Q: What does PET-OMat-S (machine-learned potential) give for Ti3Nb2C4 (C2/m)?
A: The volume of the unit cell is 211.4 Å³ and the number of atoms in the cell is 18.

Q: What does r2SCAN give for ScTi5Ru2Al4 (I4mm)?
A: The volume of the unit cell is 379.3 Å³, the number of atoms in the cell is 24 and the volume per atom is 15.80 Å³.

Q: What does r2SCAN give for ordered Ta0.5Nb0.5C (P4/mmm)?
A: The volume of the unit cell (4 atoms) is 44.73 Å³.

Q: What does HSE06 give for Mg4CuAl (I422)?
A: The volume of the unit cell (12 atoms) is 236.4 Å³.

Task: estimate the SCAN result for LaLuY2O6 (Pm).
Answer: volume of the unit cell (Z = 1) 139.6 Å³ and volume per atom 13.96 Å³

Task: estimate the r2SCAN result for AgCuS (Pnma).
Answer: volume of the unit cell (Z = 4) 213.5 Å³

Q: What does r2SCAN give for Ir3Al2Si4 (C2/m)?
A: The volume of the unit cell is 539.3 Å³ and the number of formula units Z is 4.

Q: What does r2SCAN give for V6Cr5Si (Immm)?
A: The volume of the unit cell (Z = 2) is 302.2 Å³.

Q: What does vdW-DF-cx give for TlRhSnBr6 (R3)?
A: The volume of the unit cell (hexagonal axes) is 769.0 Å³, the number of formula units Z is 3 and the volume per atom is 28.48 Å³.

Task: estimate the r2SCAN result for Ti4TaBi (P-1).
Answer: volume of the unit cell 226.8 Å³ and number of formula units Z 2

Q: What does r2SCAN give for K2CAsPO7 (P21/m)?
A: The volume of the unit cell (Z = 2) is 403.7 Å³.

Task: estimate the PBE result for rock-salt ZrN (Fm-3m).
Answer: volume of the unit cell (8 atoms) 97.09 Å³

Task: estimate the r²SCAN+U result for MnPd2O6 (P-31m).
Answer: volume of the unit cell (9 atoms) 105.0 Å³

Q: What does r²SCAN+rVV10 give for MgHf2Ni2 (P4/mbm)?
A: The volume of the unit cell (Z = 2) is 165.0 Å³.

Task: estimate the PBEsol0+SOC result for ordered Si0.5Ge0.1Sn0.4 (I-4m2).
Answer: volume of the unit cell (20 atoms) 505.3 Å³

Task: estimate the MACE-MPA-0 (machine-learned potential) result for Ni5Ag3 (Pmm2).
Answer: volume of the unit cell (8 atoms) 108.6 Å³

Task: estimate the r²SCAN+SOC result for InZn2 (I4/mmm).
Answer: volume of the unit cell (Z = 2) 109.2 Å³

Q: What does r²SCAN+rVV10 give for Rb3TlCl4 (R-3m)?
A: The volume of the unit cell (hexagonal axes) is 691.7 Å³ and the number of atoms in the cell is 24.

Q: What does r²SCAN+U give for double perovskite Sr2NiTeO6 (C2/m)?
A: The volume of the unit cell is 248.4 Å³, the number of formula units Z is 2 and the volume per atom is 12.42 Å³.

Task: estimate the PBEsol result for CsCu2Br3 (Cmcm).
Answer: volume of the unit cell 687.4 Å³, number of atoms in the cell 24 and volume per atom 28.64 Å³

Q: What does r2SCAN give for TiCo2Si2 (I4/mmm)?
A: The volume of the unit cell is 125.6 Å³ and the number of formula units Z is 2.

Task: estimate the HSE06 result for ZrMoSi (Fmmm).
Answer: volume of the unit cell 387.6 Å³ and number of formula units Z 8

Task: estimate the PBEsol result for Pt7Pd2 (P-31m).
Answer: volume of the unit cell (Z = 1) 133.8 Å³

Task: estimate the r2SCAN result for Pd3Al (Immm).
Answer: volume of the unit cell 116.5 Å³, number of formula units Z 2 and volume per atom 14.56 Å³